Simulation summary

MnMo4Si3 (I4/mcm) by r2SCAN -> shear modulus 126 GPa, Young's modulus 320 GPa, Poisson ratio 0.27, density 7.86 g/cm³, hydrostatic bulk modulus 229 GPa, universal anisotropy index 0.07
Ta0.7La0.3O2.2/4H-SiC insulator-semiconductor interface by r²SCAN with hybrid band edges (remark: a learned potential made the glass) -> hole barrier 2.091 eV
GeHgSe4Sr (Ama2) by GLLB-SC -> hole mass (harmonic mean over directions) 0.667 m_e
Fe4PdPt3 (Pmmm) by r2SCAN -> elastic constant (C11) 301 GPa, elastic constant (C12) 164 GPa, elastic constant (C13) 164 GPa, elastic constant (C22) 270 GPa, elastic constant (C23) 184 GPa, elastic constant (C33) 269 GPa
Ni4O8Sr (R-3m) by r²SCAN+U -> volume 12.8 Å³/atom
cubic GaN, +2% biaxial strain in the (110) plane by r2SCAN -> calculated smallest direct gap 1.785 eV [experiment: unstrained GaN (β, F-43m): band gap = 3.23 eV (300 K, direct)]
AgGe2Pd5 (Immm) by r2SCAN -> mean Bader basin volume (Pd) 16.4 Å³, mean Bader basin volume (Ag) 17.3 Å³, mean Bader basin volume (Ge) 13.3 Å³
MgCdS2 (R3m) by HSE06 -> calculated band gap 2.95 eV